GaNbO4 (space group C2/m, monoclinic), +3% biaxial strain in the (010) plane by DFT-HSE06 → theoretical E_gap 5.26 eV
Ni3Zn2P (space group R-3m) by DFT-r2SCAN → theoretical E_gap 0.00 eV
Mn2Ga2Al2Te7Se (space group Pm, monoclinic) by r2SCAN+rVV10 → theoretical E_gap 0.61 eV
ZnCoGeO4 (space group Cmcm, orthorhombic) by DFT-HSE06 → theoretical E_gap 2.76 eV
Ni3Ga (space group Pm-3m, cubic) by HSEsol → theoretical E_gap 0.00 eV [experiment: band gap 0 eV (Cu3Au type, a metal, no gap)]
LaBO3 (space group Pnma, orthorhombic) by DD-RSH-CAM with spin-orbit coupling → theoretical E_gap 8.38 eV
α-FeSO4 (space group Cmcm, orthorhombic) by r2SCAN+U → theoretical E_gap 3.45 eV
Pb4Cd2TeSSe4 (space group C2, monoclinic), +1.6% biaxial strain in the (100) plane by GW (G0W0@r2SCAN) → theoretical E_gap 0.92 eV